Simulation summary

ZrRu$_3$C (space group Pm$\bar{3}$m)
functional: r2SCAN, from the optical spectrum
free-carrier plasma energy: 4.19 eV

KScCl$_3$ (space group P6$_3$/mmc)
functional: r2SCAN+rVV10, from the optical spectrum
free-carrier plasma energy: 2.23 eV

AgS$_2$ (space group Pa$\bar{3}$)
functional: r2SCAN, from the optical spectrum
free-carrier plasma energy: 4.48 eV

SrSbSeF (space group P4/nmm)
functional: r2SCAN, from the optical spectrum
free-carrier plasma energy: 4.58 eV

RbRh2H7 (space group Cmmm)
functional: r2SCAN+rVV10, from the optical spectrum
free-carrier plasma energy: 4.20 eV

PdNb$_2$S$_6$ (space group C2/m)
functional: r2SCAN+rVV10, from the optical spectrum
free-carrier plasma energy: 1.68 eV

KTe$_3$ (space group Cmcm), wavelength: 633, thickness: 10
functional: PBE, from the optical spectrum
free-carrier plasma energy: 7.12 eV

AgIr2S4 (space group P2/m)
functional: r2SCAN, from the optical spectrum
free-carrier plasma energy: 2.02 eV

ScSn2 (space group I41/amd)
functional: r2SCAN, from the optical spectrum
free-carrier plasma energy: 4.30 eV

BaAg$_2$ (space group P6/mmm)
functional: r2SCAN, from the optical spectrum
free-carrier plasma energy: 4.06 eV

BaPtGe (space group P2$_1$3)
functional: r2SCAN, from the optical spectrum
free-carrier plasma energy: 2.43 eV

MgCu$_2$Al (space group Fm$\bar{3}$m)
functional: r2SCAN, from the optical spectrum
free-carrier plasma energy: 7.77 eV

Sr2CaPd3P3 (space group P-62m)
functional: r2SCAN, from the optical spectrum
free-carrier plasma energy: 4.87 eV

PdTl (space group P6/mmm), wavelength: 633, thickness: 10
functional: PBEsol, from the optical spectrum
free-carrier plasma energy: 5.27 eV

Na2CaHg (space group Pmmn)
functional: r2SCAN+rVV10, from the optical spectrum
free-carrier plasma energy: 4.04 eV

PbZrCl$_2$ (space group P$\bar{6}$m2)
functional: r2SCAN+rVV10, from the optical spectrum
free-carrier plasma energy: 4.96 eV